Calculated properties

Task: estimate the r²SCAN result for La2MgZn2 (Cmmm).
Answer: net magnetic moment μ 0.22 μB/atom

Task: estimate the r2SCAN+rVV10 result for C4H16I4N2O2Sn (P2_1/c).
Answer: hull distance 85 meV atom⁻¹, cohesive energy of the solid 3.64 eV atom⁻¹, mass density 3.21 g cm⁻³ and ΔEf with SOC -0.437 eV atom⁻¹

Q: What does r²SCAN give for Zr8C3N4 (R-3m)?
A: The heat of formation is -1.50 eV atom⁻¹.

Q: What does RPBE give for the (100) surface of Th4Ge3Bi (I4/mmm)?
A: The ΔE_N (RPBE) is -0.82 eV.

Task: estimate the r²SCAN result for Y2Ru2In (Immm).
Answer: In 5p orbital occupancy per atom 2.2 and barycentre of the filled part of the In 5p band referenced to the Fermi energy -2.52 eV

Q: What does GFN1-xTB (tight binding) give for ordered Ge0.75Si0.25 (P2_1/m) (remark: without LO-TO splitting)?
A: The highest phonon wavenumber at q = 0 (without LO–TO splitting) is 424 cm⁻¹.

Q: What does r²SCAN give for Ga4AuCu3La2 (P-4m2)?
A: The reflectivity (450 nm) is 50 %, the reflectivity (550 nm) is 55 %, the reflectivity (633 nm) is 60 % and the reflectivity (650 nm) is 60 %.

Task: estimate the HSE result for Sm2O2CN2 (P-3m1) (remark: 4f levels left out).
Answer: calculated band gap Eg 5.05 eV

Task: estimate the r²SCAN result for PtK2RbO4 (I-4m2).
Answer: largest magnetic moment from the spin density integrated over an atomic sphere 0.85 Bohr magnetons

Task: estimate the r²SCAN result for Rh2PdHgO6 (Cmmm).
Answer: interband part of Im ε(ω) at a photon energy of 0.5 eV 24, interband part of Im ε(ω) at a photon energy of 0.75 eV 12, interband part of Im ε(ω) at a photon energy of 1 eV 7.4, interband part of Im ε(ω) at a photon energy of 1.25 eV 4.7, interband part of Im ε(ω) at a photon energy of 1.5 eV 3.6 and interband part of Im ε(ω) at a photon energy of 2 eV 4.8

Task: estimate the GGA-PBEsol result for irarsite (IrAsS) (P2_13).
Answer: lowest zone-centre optic mode frequency (negative when imaginary) 127.7 cm⁻¹, κl,avg (300 K) 39.22 W/(m·K) and mean phonon thermal conductivity κph at 300 K, excluding phonon-isotope scattering 39.70 W/(m·K)

Task: estimate the HSE result for AgCuNa4As2 (C2/m).
Answer: calculated direct gap Eg^dir 1.32 eV and bandgap calculated with spin–orbit coupling (SOC) 1.28 eV

Q: What does r2SCAN+rVV10 give for C11H19NO (P-1)?
A: The hull distance is 83 meV atom⁻¹, the cohesive energy of the solid is 4.48 eV atom⁻¹ and the mass density is 1.15 g cm⁻³.

Q: What does r²SCAN give for Ir2TiSc (P4/mmm)?
A: The maximum ρλ over the transport axes is 23.9 ×10⁻¹⁶ Ω m².

Task: estimate the r2SCAN with HSE06 band edges result for Si (110) covered by V5Si3, with interfacial Sr (remark: this method failed its lab check).
Answer: φBn 0.23 eV and φBp 0.89 eV

Q: What does r2SCAN+rVV10 give for AgGe2TeSe2 (Cmc2_1)?
A: The barycentre of the filled part of the Te 5s band referenced to the Fermi energy is -11.11 eV, the Te 5p orbital occupancy per atom is 4.3, the barycentre of the filled part of the Te 5p band referenced to the Fermi energy is -2.56 eV, the Se 4p orbital occupancy per atom is 4.4 and the barycentre of the filled part of the Se 4p band referenced to the Fermi energy is -3.05 eV.

Task: estimate the HSE result for Al2YLaO6 (Pbcm).
Answer: calculated direct gap Eg^dir 6.28 eV

Q: What does r²SCAN give for RhNi3Ca2Ge4 (P-4m2)?
A: The calcium 3d density of states at the Fermi energy per eV per calcium atom is 0.31, the nickel 3d density of states at the Fermi energy per eV per nickel atom is 0.43, the rhodium 4d density of states at the Fermi energy per eV per rhodium atom is 0.50, the germanium 4s density of states at the Fermi energy per eV per germanium atom is 0.025 and the germanium 4p density of states at the Fermi energy per eV per germanium atom is 0.35.

Task: estimate the r²SCAN result for tetragonal PbTiO3 (P4mm).
Answer: elastic shear modulus 43.9 GPa, E-modulus 110 GPa, Poisson's ratio 0.25, mass density 7.60 g cm⁻³, incompressibility K 40.7 GPa and universal elastic anisotropy index 6.3
Experimentally, it has a Young's modulus of 81 GPa (298 K), a Poisson's ratio of 0.2 (tetragonal perovskite), a density of 7.9 g/cm³ (single crystal) and a bulk modulus of 88 GPa (tetragonal perovskite, single crystal, Brillouin light scattering).

Q: What does r2SCAN+rVV10 give for NpScK2Te4 (P2/m)?
A: The VB1–VB2 splitting in the spin channel of the VBM is 0.22 eV.

Task: estimate the r2SCAN+rVV10 result for Zn2CuPdBa4 (P-6m2).
Answer: dNN(Cu–Zn) 2.61 Å, dNN(Pd–Zn) 2.61 Å, dNN(Ba–Cu) 3.35 Å and dNN(Ba–Pd) 3.37 Å

Task: estimate the r²SCAN result for Pt3Pd4Rh (Pmm2).
Answer: Bader volume averaged over Rh sites 14.0 Å³, Bader volume averaged over Pd sites 14.1 Å³ and Bader volume averaged over Pt sites 16.4 Å³

Task: estimate the r2SCAN with HSE06's shift result for amorphous Se-Sb-Ge (7 at.% Sb and 5 at.% Ge, balance Se) (remark: a learned potential made the glass).
Answer: index of refraction at 1550 nm 2.818

Task: estimate the r²SCAN result for the neutral point defect Vac_W in W7Ta (P4/mmm) (site 4i at 0 0.5 0.25, W-rich).
Answer: formation energy of the unrelaxed defect 4.17 eV and change in net magnetic moment 0.0 Bohr magnetons